Calculated properties

1. NdMnPO (P4/nmm, #129): r2SCAN shifted to the HSE06 gap refractive index at 589 nm (across c) 3.65, refractive index at 589 nm (along c) 2.99
2. francium lanthanum sulfide FrLaS2 (P63/mmc, #194): r2SCAN+rVV10 shifted to the HSE06 gap refractive index at 589 nm (across c) 2.29, refractive index at 589 nm (along c) 2.22
3. C12H20Cl8N2Ni3O2 (P-1, #2): r2SCAN+rVV10 shifted to the HSE06 gap refractive index at 589 nm (at 5° from b) 1.68, refractive index at 589 nm (at 28° from c) 1.80, refractive index at 589 nm (at 29° from a) 1.82
4. Ag2CdSBr2 (Cmc21, #36): r2SCAN+rVV10 shifted to the HSE06 gap refractive index at 589 nm (along a) 2.41, refractive index at 589 nm (along b) 2.37, refractive index at 589 nm (along c) 2.27